AgCu2PS4 in Pmn21, holes
functional: r²SCAN + spin-orbit coupling
peak thermoelectric power factor per relaxation time at 300 K for a thermopower magnitude of 100 μV/K or more: 4.0 ×10¹⁰ W/(m K² s)

titanium nitride
functional: vdW-DF2
remark: the same as its TO mode, since it is a metal in this method
zone-center LO phonon frequency: 459 cm⁻¹

Cr<sub>2</sub>MnAl in Immm, #71
functional: DFT (r2SCAN)
average net Bader charge per Cr atom: 0.00 e
average net Bader charge per Mn atom: -0.35 e
average net Bader charge per Al atom: 0.34 e

GeSi<sub>8</sub>C in R3m, #160, at 8 GPa
functional: DFT (PBEsol)
minimum optical phonon frequency ω<sub>min</sub> at the Γ point (imaginary modes negative): 60.16 cm⁻¹